First-principles data

HSE gives tetragonal SnTi₂Zn (I4/mmm, tetragonal) a cell volume V of 136.4 Å³, a number of atoms in the cell of 8 and a volume per atom of 17.04 Å³.
r²SCAN predicts that hexagonal Mo₃N₇W₄ (P6̄m2, hexagonal) has a cell volume V of 143.1 Å³ and a number of atoms in the cell of 14.
r²SCAN+rVV10 gives PdGeSb2S6 (C2/m) a cell volume V of 1006 Å³, a number of atoms in the cell of 40 and a volume per atom of 25.14 Å³.
GGA-PBEsol gives orthorhombic InPd₆Pt₂ (Immm, orthorhombic) a cell volume V (Z = 2) of 271.3 Å³.